Ga2SSe2 in Cc by r2SCAN meta-GGA -> unit-cell volume (20 atoms) 487.4 Å³
orthorhombic Sr2HfTiO6 in Pmm2 by MACE-MPA-0 (machine-learned potential) -> unit cell volume (10 atoms) 134.0 Å³, volume per atom 13.40 Å³
Mo2Ag2Cu in I4mm by DFT (PBEsol) -> conventional cell volume 149.0 Å³, number of formula units Z 2, volume per atom 14.90 Å³
hexagonal CaNi3ZnGe in P-62m by r2SCAN meta-GGA -> conventional cell volume 264.4 Å³, number of atoms in the cell 18, volume per atom 14.69 Å³
cubic Al4Sb3As in P-43m by PET-OMat-S (machine-learned potential) -> unit cell volume (8 atoms) 227.7 Å³
NaS in P-6m2 by DFT (PBEsol) -> unit cell volume 88.46 Å³, number of atoms in the cell 4
monoclinic GaSc2AlB2N6 in Cm by DFT (PBE) -> unit cell volume (24 atoms) 252.4 Å³
rhombohedral Y2InS in R3m by r²SCAN+rVV10 -> cell volume V (hexagonal axes, Z = 3) 299.6 Å³, volume per atom 24.97 Å³
VNbMoP3 in R3 by SevenNet-0 (machine-learned potential) -> unit cell volume (hexagonal axes) 265.3 Å³, number of formula units Z 3, volume per atom 14.74 Å³
rhombohedral BiGeTe3 in R-3 by r2SCAN meta-GGA -> conventional cell volume (hexagonal axes) 1070 Å³, number of formula units Z 6
cubic MgPd2Au in Fm-3m by r2SCAN meta-GGA -> cell volume V 255.4 Å³, number of atoms in the cell 16, volume per atom 15.96 Å³
TiNiCo2 in P4/mmm by DFT (PBEsol) -> unit cell volume 44.56 Å³, number of atoms in the cell 4
tetragonal Hf5Ir4Co in P4/mmm by DFT (PBEsol) (remark: not the ground state) -> unit cell volume (Z = 1) 168.1 Å³
NaNbO3 in Pc by r2SCAN meta-GGA -> cell volume (40 atoms) 476.8 Å³
hexagonal Ti2Al in P-62m by optPBE-vdW -> volume of the unit cell (6 atoms) 101.2 Å³
tetragonal ZrTi4N5 in I4/mmm by DFT (PBE) -> conventional cell volume 203.8 Å³, number of atoms in the cell 20